Within r2SCAN, ThBC in P4122 is found to have a unit cell volume (Z = 8) of 364.6 Å³.
Nb5Ga in Cmmm was studied in PBEsol, where its unit cell volume (Z = 2) equals 204.3 Å³.
LiMgNdHg in F-43m was studied in PBEsol (remark: not the ground state), where its unit cell volume (16 atoms) equals 374.9 Å³.
Within PBE, Ga2AlP3 in Imm2 is found to have a unit cell volume of 250.5 Å³ and a number of atoms in the cell of 12.
LuInF<sub>6</sub> in Pmn2<sub>1</sub>, orthorhombic was studied in r2SCAN, where its unit cell volume equals 184.6 Å³ and its number of formula units Z equals 2.
MgPbF6 in Fm-3m was studied in PET-MAD-S 1.6 (machine-learned potential), where its unit cell volume (32 atoms) equals 529.3 Å³.
Within PBE, cubic perovskite PbGeO<sub>3</sub> is found to have a unit cell volume (5 atoms) of 59.05 Å³.
Cs<sub>3</sub>NiBr<sub>5</sub> in C2/m, monoclinic was studied in r2SCAN+U+rVV10, where its unit cell volume (36 atoms) equals 1353 Å³.
Within MACE-MPA-0+D3(BJ) (machine-learned potential), InNa<sub>2</sub>AgO<sub>2</sub> in I4mm, tetragonal is found to have a unit cell volume of 200.9 Å³, a number of formula units Z of 2 and a volume per atom of 16.74 Å³.
Within r2SCAN+rVV10, KCuPtSe<sub>5</sub> in P2<sub>1</sub>/m, monoclinic is found to have a unit cell volume of 385.6 Å³ and a number of formula units Z of 2.
Cu<sub>2</sub>MgGeSe<sub>4</sub> in I-42m, tetragonal was studied in r2SCAN, where its unit cell volume equals 361.9 Å³ and its number of formula units Z equals 2.
Within MACE-MPA-0 (machine-learned potential), calcium hafnium ruthenium oxide (Ca2HfRuO6) in I4/m is found to have a unit cell volume of 250.5 Å³, a number of atoms in the cell of 20 and a volume per atom of 12.53 Å³.
Within PET-MAD-S 1.6 (machine-learned potential), pyrite-type MgO<sub>2</sub> is found to have a unit cell volume (12 atoms) of 113.3 Å³.
alpha′-Ag<sub>3</sub>In in Pm-3m, cubic was studied in r2SCAN, where its unit cell volume (Z = 1) equals 73.60 Å³.
AlInN2 in P-4m2 was studied in r2SCAN, where its unit cell volume equals 51.17 Å³ and its number of formula units Z equals 1.
Mg<sub>5</sub>Pd in P-62m, hexagonal was studied in revTPSS, where its unit cell volume equals 116.4 Å³ and its number of formula units Z equals 1.
Fe6CoPtPd2Ni2 in Cm was studied in PET-OMat-S (machine-learned potential), where its unit cell volume equals 302.3 Å³ and its number of formula units Z equals 2.
Zr<sub>3</sub>TaGe<sub>2</sub> in P-3m1, trigonal was studied in PBEsol, where its unit cell volume equals 110.3 Å³, its number of formula units Z equals 1 and its volume per atom equals 18.39 Å³.
Within r2SCAN, SrPtSO<sub>6</sub> in P312, trigonal is found to have a unit cell volume (Z = 1) of 111.8 Å³.
Ni<sub>2</sub>B in I4/mcm, tetragonal was studied in SevenNet-l3i5 (machine-learned potential), where its unit cell volume (12 atoms) equals 105.0 Å³.
Within r2SCAN, Sc<sub>3</sub>Rh<sub>2</sub>PtGa<sub>3</sub> in P-62m, hexagonal is found to have a unit cell volume (9 atoms) of 152.6 Å³.
Within TM, B<sub>4</sub>P<sub>2</sub>AsSb in P-4m2, tetragonal is found to have a unit cell volume (Z = 1) of 107.0 Å³ and a volume per atom of 13.37 Å³.
B1 PbS was studied in PBEsol, where its unit cell volume equals 205.8 Å³ and its number of formula units Z equals 4.
Sc<sub>2</sub>HfInC in P4/mmm, tetragonal was studied in LDA, where its unit cell volume equals 87.67 Å³ and its number of atoms in the cell equals 5.
La<sub>2</sub>Pt<sub>4</sub>GeSb<sub>3</sub> in P-4m2, tetragonal was studied in r2SCAN, where its unit cell volume equals 220.9 Å³ and its number of atoms in the cell equals 10.
Within HSE06, CoTeO in P4/nmm, tetragonal (remark: doubtful) is found to have a unit cell volume (Z = 2) of 112.7 Å³.
Within r2SCAN, Ni2In-type MnPtGa is found to have a unit cell volume of 90.60 Å³ and a number of formula units Z of 2.
Within rSCAN, ordered Sn<sub>0.5</sub>Si<sub>0.5</sub> in I-4m2, tetragonal is found to have a unit cell volume of 85.73 Å³ and a number of atoms in the cell of 4.
Within r2SCAN, Sc<sub>5</sub>C<sub>3</sub>N in P6<sub>3</sub>mc, hexagonal is found to have a unit cell volume of 282.0 Å³, a number of formula units Z of 2 and a volume per atom of 15.67 Å³.
Within MACE-MPA-0 (machine-learned potential), Pb5ZnS3Se3 in R3 is found to have a unit cell volume (hexagonal axes, Z = 3) of 1194 Å³ and a volume per atom of 33.17 Å³.
Within PBE, Ag in Fm-3m is found to have a unit cell volume of 71.19 Å³ and a number of atoms in the cell of 4.
CoSi in C2/m, monoclinic was studied in LDA, where its unit cell volume (16 atoms) equals 180.2 Å³.